First-principles data

Cd2Se3Zn (Imm2), Sm_Cd defect / r2SCAN+rVV10 with HSE06 band edges (remark: 4f levels left out) / transition level above valence band (+1/0): 1.69 eV / transition level below conduction band (+1/0): 0.02 eV
Co2V2Zn (P4/mbm) / r2SCAN + spin-orbit coupling / magnetic anisotropy constant: 0.35 MJ/m³
CuSeO3 (Pbca) / r2SCAN+U / energy above hull: 0.0 meV/atom / density: 4.91 g/cm³
Mg4N4Ti (P-1), V_Mg defect, 2i site, fractional coordinates 0.24, 0.98, 0.09, growth regime where this defect forms most readily / r2SCAN with HSE06 band edges / formation energy with Fermi level at valence band top (charge +3): 3.25 eV / formation energy with Fermi level at valence band top (charge 0): 4.77 eV / formation energy with Fermi level at valence band top (charge -1): 5.69 eV / formation energy with Fermi level at valence band top (charge -2): 6.83 eV
RuZn2Al (Immm) / r2SCAN / plasma frequency: 4.23 eV / rms Fermi velocity: 7.75 ×10⁵ m/s / resistivity times mean free path: 21.7 ×10⁻¹⁶ Ω m² / lowest plasma frequency: 2.96 eV / highest plasma frequency: 5.95 eV / resistivity times mean free path along best axis: 11.4 ×10⁻¹⁶ Ω m²
Ba4C2CuLiO10 (I-42m) / r2SCAN + spin-orbit coupling (remark: The undoped crystal's own electrons and holes change the coefficient by 10 μV/K or more up to 10¹⁸ per cm³ at 900 K, and the second set's often at heavier doping and lower temperature too. Those values hang on the gap, and on giving electrons and holes the same relaxation time. r2SCAN usually makes a gap too narrow. HSE06 gives these bands a gap of 2.69 eV) / undoped conductivity over relaxation time (a, 900 K): 0.0021 ×10¹⁸ per Ω m s / undoped conductivity over relaxation time (c, 900 K): 1.8e-06 ×10¹⁸ per Ω m s
C5H12N2S (P21/c), at 2 GPa / LDA (remark: doubtful) / mean electron mass: 3.33 electron masses
CaGd2NiO5 (Immm) / PET-OMat-S (machine-learned potential) / lowest optical phonon at the zone centre (negative if imaginary): -165.2 cm⁻¹
Cl6Cs2LiMn (C2/m) / r2SCAN+U+rVV10 / electron density of states mass: 4.5 m_e / effective density of conduction states at 300 K: 2.4e+20 per cm³ / distance to the conduction bottom of the other spin: 2.63 eV / hole mass: 3.4 m_e / hole density of states mass: 3.8 m_e / effective density of valence states at 300 K: 1.8e+20 per cm³
Ag7F12Ir (P-1) / r2SCAN / computed band gap with spin-orbit coupling: 0.00 eV
IrS2 (Pnma) / BEEF-vdW, with its ensemble's spread / energy of formation: -0.36 eV per atom [measured: formation enthalpy = -138 kJ/mol, or -0.4768 eV/atom]
Rh5Sc4Zr (P4/mmm) / r2SCAN / elastic constant (C11): 189 GPa / elastic constant (C12): 107 GPa / elastic constant (C13): 137 GPa / elastic constant (C33): 185 GPa / elastic constant (C44): 55.0 GPa / elastic constant (C66): 55.8 GPa
LiEu2Al(CN2)4 (C2/c) / r2SCAN shifted to the HSE06 gap / refractive index at long wavelengths: 1.92 / electronic permittivity: 3.69 / refractive index at 589 nm: 2.06 / birefringence at long wavelengths: 0.591 / birefringence at 589 nm: 0.700 / onset of direct absorption at 1 per μm: 2.34 eV
Ca2GdO3 (P-3m1) / r2SCAN / energy of formation: -3.11 eV per atom
P63/mmc YSF(10-10) on P4mm BaTiO3(110) / r2SCAN+rVV10 with HSE06 band edges / valence offset (film less substrate): 1.65 eV / conduction offset (film less substrate): 1.90 eV
NaCl-type HoSe / r2SCAN / states at the Fermi level: 0.46 per eV per atom